First-principles data

Sr3Pd3Cu2 in Cmcm was studied in r2SCAN, where its average QTAIM charge of Sr equals 1.32 e, its average QTAIM charge of Pd equals -1.08 e and its average QTAIM charge of Cu equals -0.36 e.
Within r2SCAN, Ba3Pt4Sn4 in Immm is found to have an average QTAIM charge of Ba of 1.33 e, an average QTAIM charge of Pt of -1.15 e and an average QTAIM charge of Sn of 0.16 e.
Within r2SCAN, Sc3Pd4Cu in R-3m is found to have an average QTAIM charge of Sc of 1.62 e, an average QTAIM charge of Pd of -1.19 e and an average QTAIM charge of Cu of -0.09 e.
Within r2SCAN, CuAu8Ga2 in C2/m is found to have an average QTAIM charge of Cu of 0.24 e, an average QTAIM charge of Au of -0.21 e and an average QTAIM charge of Ga of 0.72 e.
Within r2SCAN, LaNiPtAl in R3m is found to have an average QTAIM charge of La of 1.54 e, an average QTAIM charge of Ni of -0.96 e, an average QTAIM charge of Pt of -2.25 e and an average QTAIM charge of Al of 1.67 e.
ordered Mg0.75Zn0.25Ag in I4/mmm was studied in r2SCAN, where its average QTAIM charge of Mg equals 1.56 e, its average QTAIM charge of Ag equals -1.20 e and its average QTAIM charge of Zn equals 0.10 e.
Zr3O3N2 in Cm was studied in r2SCAN, where its average QTAIM charge of Zr equals 2.53 e, its average QTAIM charge of O equals -1.38 e and its average QTAIM charge of N equals -1.73 e.
CsLiYI5 in C2/c was studied in r2SCAN+rVV10, where its average QTAIM charge of Cs equals 0.83 e, its average QTAIM charge of Li equals 0.90 e, its average QTAIM charge of Y equals 1.99 e and its average QTAIM charge of I equals -0.74 e.
Within r2SCAN+U, Rb2CuNiO4 in Fdd2 is found to have an average QTAIM charge of Rb of 0.87 e, an average QTAIM charge of Cu of 1.17 e, an average QTAIM charge of Ni of 1.29 e and an average QTAIM charge of O of -1.05 e.
Within r2SCAN+rVV10, Cs3HoEr2S6 in C2/m is found to have an average QTAIM charge of Cs of 0.78 e, an average QTAIM charge of Ho of 1.98 e, an average QTAIM charge of Er of 1.98 e and an average QTAIM charge of S of -1.38 e.
SrPdZn6 in P4/mmm was studied in r2SCAN, where its average QTAIM charge of Sr equals 1.37 e, its average QTAIM charge of Pd equals -0.80 e and its average QTAIM charge of Zn equals -0.09 e.
Within r2SCAN, LaAgAl in C2/m is found to have an average QTAIM charge of La of 1.39 e, an average QTAIM charge of Ag of -1.23 e and an average QTAIM charge of Al of -0.16 e.
Within r2SCAN, Y3Mg2C in Cmmm is found to have an average QTAIM charge of Y of 1.28 e and an average QTAIM charge of C of -2.43 e.
AlIrO4 in Cmmm was studied in r2SCAN, where its average QTAIM charge of Al equals 2.59 e, its average QTAIM charge of Ir equals 2.12 e and its average QTAIM charge of O equals -1.18 e.
Sr3(AsO4)2 in R-3m was studied in r2SCAN, where its average QTAIM charge of Sr equals 1.68 e, its average QTAIM charge of As equals 2.80 e and its average QTAIM charge of O equals -1.33 e.
SrPdCu2Ga in Imm2 was studied in r2SCAN, where its average QTAIM charge of Sr equals 1.40 e, its average QTAIM charge of Pd equals -0.78 e, its average QTAIM charge of Cu equals -0.30 e and its average QTAIM charge of Ga equals -0.03 e.
Within r2SCAN, Na3Nd2ErS6 in C2/m is found to have an average QTAIM charge of Na of 0.87 e, an average QTAIM charge of Nd of 1.96 e, an average QTAIM charge of Er of 1.98 e and an average QTAIM charge of S of -1.42 e.
BaCuCr2O8 in P-1 was studied in r2SCAN+U, where its average QTAIM charge of Ba equals 1.69 e, its average QTAIM charge of Cu equals 1.37 e, its average QTAIM charge of Cr equals 2.17 e and its average QTAIM charge of O equals -0.92 e.
Within r2SCAN, PdAuZn in Cm is found to have an average QTAIM charge of Pd of -0.24 e, an average QTAIM charge of Au of -0.35 e and an average QTAIM charge of Zn of 0.59 e.
Within r2SCAN, KAgGaF6 in C2 is found to have an average QTAIM charge of K of 0.92 e, an average QTAIM charge of Ag of 1.27 e, an average QTAIM charge of Ga of 2.19 e and an average QTAIM charge of F of -0.73 e.
Within r2SCAN, Sc3CrGa3Ge2 in P-62m is found to have an average QTAIM charge of Sc of 1.49 e, an average QTAIM charge of Cr of -0.04 e, an average QTAIM charge of Ga of -0.48 e and an average QTAIM charge of Ge of -1.50 e.
K2Mn(SO4)2·2H2O in P-1 was studied in r2SCAN+U, where its average QTAIM charge of K equals 0.89 e, its average QTAIM charge of Mn equals 1.63 e, its average QTAIM charge of H equals 0.64 e, its average QTAIM charge of S equals 4.07 e and its average QTAIM charge of O equals -1.41 e.
Within r2SCAN, Ba3La2(CO3)5F2 in C2/m is found to have an average QTAIM charge of Ba of 1.71 e, an average QTAIM charge of La of 2.30 e, an average QTAIM charge of C of 2.35 e, an average QTAIM charge of O of -1.32 e and an average QTAIM charge of F of -0.83 e.
Within r2SCAN+U, KCdNpCl6 in P-31c is found to have an average QTAIM charge of K of 0.89 e, an average QTAIM charge of Cd of 1.24 e, an average QTAIM charge of Np of 2.13 e and an average QTAIM charge of Cl of -0.71 e.
Within r2SCAN, NbRu2P12 in C2/c is found to have an average QTAIM charge of Nb of 1.37 e, an average QTAIM charge of Ru of 0.18 e and an average QTAIM charge of P of -0.15 e.
K3TeI7 in Cm was studied in r2SCAN+rVV10, where its average QTAIM charge of K equals 0.85 e, its average QTAIM charge of Te equals 0.84 e and its average QTAIM charge of I equals -0.48 e.
Within r2SCAN+rVV10, CuTiPSe5 in P-1 is found to have an average QTAIM charge of Cu of 0.37 e, an average QTAIM charge of Ti of 1.68 e, an average QTAIM charge of P of 0.51 e and an average QTAIM charge of Se of -0.51 e.
Cd2(SeO4)(OH)2 in C2/c was studied in r2SCAN, where its average QTAIM charge of Cd equals 1.40 e, its average QTAIM charge of H equals 0.61 e, its average QTAIM charge of Se equals 2.97 e and its average QTAIM charge of O equals -1.16 e.
Ba4PtI3 in P2/c was studied in r2SCAN+rVV10, where its average QTAIM charge of Ba equals 1.23 e, its average QTAIM charge of Pt equals -2.29 e and its average QTAIM charge of I equals -0.88 e.
Sr3LaTi2O8 in P1 was studied in r2SCAN+U, where its average QTAIM charge of Sr equals 1.59 e, its average QTAIM charge of La equals 2.09 e, its average QTAIM charge of Ti equals 2.19 e and its average QTAIM charge of O equals -1.40 e.
Within r2SCAN, Pb3IrO7 in Cmcm is found to have an average QTAIM charge of Pb of 1.81 e, an average QTAIM charge of Ir of 1.98 e and an average QTAIM charge of O of -1.06 e.
Within r2SCAN, Y5CoAg2 in Pbam is found to have an average QTAIM charge of Y of 1.36 e, an average QTAIM charge of Co of -2.55 e and an average QTAIM charge of Ag of -2.13 e.